First-principles data

Within r2SCAN+rVV10, a self-localized hole in BaMg₂P₂ (space group P3̄m1) (remark: no self-trapped carrier was found) is found to have a trapping energy of 0.00 eV.

C₂H₂N₄O₁₂ (space group P2₁/c) (+2.4% biaxial strain in the (010) plane) was studied in MS-B86bl, where its computed smallest direct gap equals 4.561 eV.

HfZr₂Co₂ (space group P4/mbm) was studied in r2SCAN, where its reflectivity for light of wavelength 450 nm equals 57 %, its reflectivity for light of wavelength 550 nm equals 58 %, its reflectivity for light of wavelength 633 nm equals 58 % and its reflectivity for light of wavelength 650 nm equals 59 %.

The (0001) surface of ScPtSn (space group P-62c) (ending in half a plane of Pt over Sc3Pt) was studied in r2SCAN, where its work function equals 3.49 eV.

Co3Ge4 (space group Pnma) was studied in r2SCAN, where its ΔH_f equals 0.00 eV/atom.

Within r2SCAN, ScGaAl2N4 (space group Cmmm) is found to have a frequency of the lowest Γ-point optical mode (negative values denote imaginary frequencies) of 183.6 cm^-1.

Within r2SCAN+SOC, Nb₃Ru (space group Immm) is found to have a DOS near E_F (about ±0.2 eV) of 0.579 states/eV per atom and a Fermi-surface average of v_F of 5.344 10⁵ m/s.

CaC2-type LuC₂ was studied in r2SCAN, where its temperature coefficient of resistivity at 300 K equals 0.39 % per K, its 77 K resistivity equals 2.2 uOhm cm, its lowest 8 nm nanowire resistivity among the three axes at 300 K equals 17 uOhm cm, its current-weighted electron mean free path at 300 K equals 7.4 nm, its Drude scattering time τ at 300 K equals 6.4 fs and its electronic thermal conductivity LσT at 300 K (Wiedemann–Franz) equals 53 W m⁻¹ K⁻¹.

Within r2SCAN, Fe₂Co₂Pt₃ (space group Cmmm) is found to have a mean interband ε″ (800–2500 nm) of 40.

MgSO₃·5H₂O (space group P1) was studied in r2SCAN, where its mass density equals 1.94 g/cm^3, its E_compound − E_competing phases equals 43 meV atom⁻¹ and its cohesive energy (E_coh) equals 3.82 eV/atom.

Cu₃FePdNi₃ (space group P4mm) was studied in r2SCAN, where its net spin moment equals 0.55 μB/atom.

Within r2SCAN+U, Zn₂Mo₃O₈ (space group P6₃mc) is found to have a G-modulus of 75 GPa and a Young modulus of 200 GPa.

Within r2SCAN, YRuAl₃ (space group Pm3̄m) is found to have an unscreened plasma frequency of 3.76 eV, an RMS Fermi velocity of 5.26 ×10⁵ m/s and a ρ_0λ product of 19.0 ×10⁻¹⁶ Ω m².

Within PBEsol, CsInMo₂O₈ (space group P3̄m1) (+1.2% uniaxial strain along [11-20]) is found to have a mean atomic volume of 20.1 Å^3/atom.

NbFeIrGa (space group F4̄3m) was studied in r2SCAN, where its mean Bader effective charge Q_B of Nb equals 1.27 e, its mean Bader effective charge Q_B of Fe equals 0.01 e, its mean Bader effective charge Q_B of Ir equals -1.56 e and its mean Bader effective charge Q_B of Ga equals 0.29 e.

Within r2SCAN and HSE06, Cu4ZnFeGe2S8 (space group Amm2) is found to have an elastic constant C11 of 145 GPa, an elastic constant C12 of 40.0 GPa, an elastic constant C13 of 67.2 GPa, an elastic constant C22 of 145 GPa, an elastic constant C23 of 67.2 GPa and an elastic constant C33 of 112 GPa.

Within r2SCAN+rVV10 shifted to the HSE06 gap, NaCuThSe₃ (space group Cmcm) is found to have a refractive index along the a axis at 589 nm of 2.84, a refractive index at 589 nm for light polarized along b of 2.63 and an index of refraction for c-polarized light (589 nm) of 2.85.

CsVN2 (space group Fd-3m) was studied in r2SCAN, where its κ_ph,a (300 K, r2SCAN BTE) equals 8.24 W m⁻¹ K⁻¹, its κ_L along b at 300 K (r2SCAN, phonon BTE) equals 8.24 W m⁻¹ K⁻¹, its r2SCAN BTE lattice thermal conductivity along c at 300 K equals 8.24 W m⁻¹ K⁻¹, its phonon mean free path at 50% cumulative lattice thermal conductivity at 300 K (BTE, r2SCAN) equals 5.6 nm, its κ_L (avg., isotopically pure, 300 K, r2SCAN-BTE) equals 8.25 W m⁻¹ K⁻¹ and its four-phonon contribution to the total scattering rate of heat-carrying phonons at 300 K (BTE, r2SCAN) equals 16.0 %.

Mg8In2Ga (space group C2/m) was studied in r2SCAN, where its elastic constant C44 equals 22.2 GPa, its elastic constant C55 equals 15.4 GPa, its elastic constant C66 equals 23.4 GPa, its elastic constant C15 equals 0.1 GPa, its elastic constant C25 equals 1.2 GPa and its elastic constant C35 equals -0.6 GPa.

Mg₃Ir₂RhIn₃ (space group P6̄2m) was studied in SevenNet-l3i5 (machine-learned potential), where its ΔH_f equals -0.33 eV/atom.

Within r2SCAN, LiAg₆Au (space group P4/mmm) is found to have a mass density of 10.46 g/cm^3, an E_compound − E_competing phases of 17 meV atom⁻¹, a cohesive energy (E_coh) of 2.89 eV/atom and a DOS at E_F of 0.28 per eV per atom.

Within HSE06, V₅Pt (space group C2/m) is found to have a ΔH_f of -0.37 eV/atom.

AgInSnTe₃Se (space group P1) was studied in optB88-vdW, where its computed band-gap energy equals 0.56 eV.

Ca2Bi2Te2S3 (space group P-3m1) was studied in r2SCAN+rVV10, where its net spin moment equals 0.00 μB/atom.